DFT results

K3In2Br5 in I4/mmm; PBEsol; conventional cell volume (20 atoms): 692.9 Å³; volume per atom: 34.64 Å³
CaCdZnS3 in P3m1; PBE; conventional cell volume (Z = 1): 153.9 Å³; volume per atom: 25.66 Å³
MgLiTe2 in Amm2; PBEsol; conventional cell volume (Z = 2): 216.1 Å³
IrRhZnAl in F-43m; PET-OMAD-S (machine-learned potential); conventional cell volume (Z = 4): 211.5 Å³
CaTiIrGa in F-43m; PET-OMAD-S (machine-learned potential); conventional cell volume (Z = 4): 261.6 Å³
YbPo in Fm-3m; r²SCAN; volume of the unit cell: 269.9 Å³; number of formula units Z: 4
Y2Ni2Si in C2/c; r²SCAN; cell volume V: 355.0 Å³; number of formula units Z: 4
BiSbTe3 in C2/m; rVV10; unit cell volume: 717.8 Å³; number of formula units Z: 4; volume per atom: 35.89 Å³
Zn2HgGe3As6 in C2; PBEsol; cell volume V (24 atoms): 559.1 Å³; volume per atom: 23.30 Å³
CuAlS2 in P-4m2; r²SCAN; cell volume V: 73.12 Å³; number of formula units Z: 1
NiAuSn2 in P-3m1; r²SCAN; volume of the conventional unit cell: 78.12 Å³; number of atoms in the cell: 4
C11H9ClN2O2 in P-1; r2SCAN+rVV10; cell volume V (50 atoms): 506.0 Å³
CaB3O3(OH)5·4H2O in P21/c; revTPSS; unit-cell volume (Z = 4): 1006 Å³
MnSi4 in I4/mmm; PBEsol; unit-cell volume: 143.2 Å³; number of atoms in the cell: 10
CoMn2O3 in P42/mmc; r2SCAN+U; unit-cell volume (12 atoms): 188.6 Å³
Ba2Fe3O6Te in Fmm2; r²SCAN; unit cell volume (96 atoms): 2016 Å³; volume per atom: 21.00 Å³
Mg3Pd5 in Pbam; r²SCAN; volume of the unit cell (Z = 2): 245.8 Å³; volume per atom: 15.36 Å³
Bi3O2S2Cl in I4mm; r2SCAN+rVV10; volume of the conventional unit cell (Z = 2): 333.6 Å³
YRh2Ir3 in P6/mmm; r²SCAN; conventional cell volume: 101.6 Å³; number of formula units Z: 1
Cs4BeSb2 in R-3m; PET-OMat-S (machine-learned potential); unit cell volume (hexagonal axes, 21 atoms): 1089 Å³; volume per atom: 51.88 Å³
NiCu6 in Fmmm; EAM (force field) (remark: doubtful: it relaxed to a cell whose proportions differ from the given one's by over 8%); cell volume (28 atoms): 344.1 Å³
ScMoO2 in R-3m; r²SCAN; cell volume (hexagonal axes): 151.6 Å³; number of formula units Z: 3
TiTaF7 in C2/m; r2SCAN+U+rVV10; cell volume V (Z = 4): 459.0 Å³
CuAu-ordered Ga2SbAs; revTPSS; unit cell volume: 103.0 Å³; number of formula units Z: 1
KI (potassium iodide) in P63/mmc; r²SCAN; unit cell volume (Z = 2): 222.6 Å³; volume per atom: 55.64 Å³
YbSi in Cmcm; PBEsol; volume of the unit cell: 178.6 Å³; number of formula units Z: 4
CdHg3S4 in Cm; Stillinger-Weber (force field); unit cell volume: 400.9 Å³; number of formula units Z: 2; volume per atom: 25.06 Å³
CsKNb2N4 in F-43m; PBEsol; cell volume V (32 atoms): 683.7 Å³
YScV2O8 in I-4m2; r²SCAN; conventional cell volume: 301.9 Å³; number of formula units Z: 2
LiCuTa2O6 in R3; r²SCAN; unit cell volume (hexagonal axes): 323.1 Å³; number of atoms in the cell: 30; volume per atom: 10.77 Å³
Hf6Al2PN in C2/m; PBEsol; unit-cell volume (20 atoms): 356.2 Å³
Cs4Li3AgTi2Te8 in C2; PET-MAD-S 1.6 (machine-learned potential); unit-cell volume: 1314 Å³; number of atoms in the cell: 36